{"compound": "Ag₈Te₂S", "space_group": "C2/m", "method": "r2SCAN meta-GGA", "ρλ figure of merit along the worst transport axis [×10⁻¹⁶ Ω m²]": 42.7}
{"compound": "K2RhBr2Cl4", "space_group": "I4/mmm", "method": "r2SCAN+rVV10", "ρλ figure of merit along the worst transport axis [×10⁻¹⁶ Ω m²]": 60.9, "spin polarization of the current [%]": -100}
{"compound": "TiNiIn₅", "space_group": "P4/mmm", "method": "r2SCAN meta-GGA", "ρλ figure of merit along the worst transport axis [×10⁻¹⁶ Ω m²]": 45.9}
{"compound": "Ba₂Ag₅Ga₄", "space_group": "C2/m", "method": "r2SCAN meta-GGA", "ρλ figure of merit along the worst transport axis [×10⁻¹⁶ Ω m²]": 28.2}
{"compound": "YMg₆Ti", "space_group": "P4/mmm", "method": "r2SCAN meta-GGA", "ρλ figure of merit along the worst transport axis [×10⁻¹⁶ Ω m²]": 37.0}
{"compound": "AgSn₂SbSe₄", "space_group": "P2/m", "method": "r2SCAN+rVV10", "ρλ figure of merit along the worst transport axis [×10⁻¹⁶ Ω m²]": 113}
{"compound": "MgPt5Sb", "space_group": "P4/mmm", "method": "r2SCAN meta-GGA", "ρλ figure of merit along the worst transport axis [×10⁻¹⁶ Ω m²]": 17.8}
{"compound": "V₅Mn₄P₄", "space_group": "I4/m", "method": "r2SCAN meta-GGA", "ρλ figure of merit along the worst transport axis [×10⁻¹⁶ Ω m²]": 28.2}
{"compound": "Pd3Al2", "space_group": "I4/mmm", "method": "r2SCAN meta-GGA", "ρλ figure of merit along the worst transport axis [×10⁻¹⁶ Ω m²]": 15.7}
{"compound": "Y₃Cu₄Ga₄", "space_group": "Immm", "method": "r2SCAN meta-GGA", "ρλ figure of merit along the worst transport axis [×10⁻¹⁶ Ω m²]": 16.0}
{"compound": "ZrNb₅Ru₆", "space_group": "P2/m", "method": "r2SCAN meta-GGA", "ρλ figure of merit along the worst transport axis [×10⁻¹⁶ Ω m²]": 19.9}
{"compound": "La₄AsPSe₂", "space_group": "P2/m", "method": "r2SCAN+rVV10", "ρλ figure of merit along the worst transport axis [×10⁻¹⁶ Ω m²]": 22.9}
{"compound": "Mg₂Zn", "space_group": "I4/mcm", "method": "r2SCAN meta-GGA", "ρλ figure of merit along the worst transport axis [×10⁻¹⁶ Ω m²]": 10.9}
{"compound": "Ba₂Au₄AlSn₃", "space_group": "P-4m2", "method": "r2SCAN meta-GGA", "ρλ figure of merit along the worst transport axis [×10⁻¹⁶ Ω m²]": 25.5}
{"compound": "LaMgZn₁₀", "space_group": "Pmmm", "method": "r2SCAN meta-GGA", "ρλ figure of merit along the worst transport axis [×10⁻¹⁶ Ω m²]": 25.8}
{"compound": "ZrTaAg", "space_group": "P4/nmm", "method": "r2SCAN meta-GGA", "ρλ figure of merit along the worst transport axis [×10⁻¹⁶ Ω m²]": 16.1}